Simulation summary

revTPSS predicts that KAlSe₂ (potassium aluminum selenide) (space group I4/mcm) (biaxially strained by -2.4% in the (001) plane) (remark: doubtful) has a mean electron mass of 0.23 electron masses.